We ran r2SCAN on SrCaSnP2 (strontium calcium tin phosphide) in Cmc2_1 and found that its unit cell volume (20 atoms) is 540.1 Å³ and its volume per atom is 27.01 Å³.
We ran WC on Sc2SeTe in P6_3/mmc and found that its unit cell volume is 177.6 Å³ and its number of formula units Z is 2.
When GaAlO3 (gallium aluminum oxide) in Cm is calculated with PBEsol (remark: doubtful: it relaxed to a cell whose proportions differ from the given one's by over 8%), the volume of the unit cell (Z = 2) is 132.6 Å³.
We ran PBEsol on ferric niobate (FeNbO4) in F222 and found that its volume of the unit cell (Z = 4) is 290.8 Å³.
We ran r2SCAN on CaZn2Sb2 (calcium zinc antimonide) in P-3m1 and found that its unit cell volume (Z = 1) is 127.8 Å³.
When Pd2AuZn9 in P4/mmm is calculated with r2SCAN, the volume of the conventional unit cell is 170.2 Å³ and the number of atoms in the cell is 12.
We ran PBEsol on Ta4Ti3 in P6/mmm and found that its volume of the unit cell is 118.7 Å³ and its number of atoms in the cell is 7.
We ran MACE-MPA-0 (machine-learned potential) on NaO in P42/mnm and found that its cell volume V (8 atoms) is 122.0 Å³ and its volume per atom is 15.25 Å³.
When Sr2MgWO6 in I4/m is calculated with PET-MAD-S 1.6 (machine-learned potential), the unit-cell volume (20 atoms) is 247.3 Å³.
When HfZrSnTe6 (hafnium zirconium tin telluride) in P3m1 is calculated with PBE+D3(BJ), the unit cell volume is 266.2 Å³ and the number of atoms in the cell is 9.
We ran vdW-DF2 on intermetallic CoAuBi4 in C2/m and found that its volume of the conventional unit cell is 355.8 Å³ and its number of formula units Z is 2.
When Zr3InN (zirconium indium nitride) in Cmcm is calculated with LDA, the cell volume (Z = 4) is 352.8 Å³.